Calculated properties

* La₄Ir₈P₇ (space group P2₁/m, monoclinic): DFT-r2SCAN ħω_p 1.83 eV, rms Fermi velocity ⟨v_F²⟩^(1/2) 2.53 ×10⁵ m/s, ρλ 40.6 ×10⁻¹⁶ Ω m², minimum plasma frequency 1.19 eV, largest intraband plasma frequency 2.57 eV, product of resistivity and electron mean free path along the most favourable axis 22.0 ×10⁻¹⁶ Ω m²
* CaZn₁₂ (space group I4/mmm, tetragonal): DFT-r2SCAN ħω_p 6.11 eV, rms Fermi velocity ⟨v_F²⟩^(1/2) 9.60 ×10⁵ m/s, ρλ 13.4 ×10⁻¹⁶ Ω m², minimum plasma frequency 5.35 eV, largest intraband plasma frequency 7.40 eV, product of resistivity and electron mean free path along the most favourable axis 10.1 ×10⁻¹⁶ Ω m²
* hexagonal VSi₂: DFT-r2SCAN ħω_p 2.79 eV, rms Fermi velocity ⟨v_F²⟩^(1/2) 2.64 ×10⁵ m/s, ρλ 20.1 ×10⁻¹⁶ Ω m², minimum plasma frequency 2.32 eV, largest intraband plasma frequency 3.54 eV, product of resistivity and electron mean free path along the most favourable axis 17.0 ×10⁻¹⁶ Ω m²; vs expt.: plasma energy 2.7 eV (optical)
* Cs₃PaPu₂Te₆ (space group C2/m, monoclinic): r2SCAN+rVV10 ħω_p 0.26 eV, rms Fermi velocity ⟨v_F²⟩^(1/2) 0.28 ×10⁵ m/s, ρλ 230 ×10⁻¹⁶ Ω m², minimum plasma frequency 0.08 eV, largest intraband plasma frequency 0.35 eV, product of resistivity and electron mean free path along the most favourable axis 143 ×10⁻¹⁶ Ω m²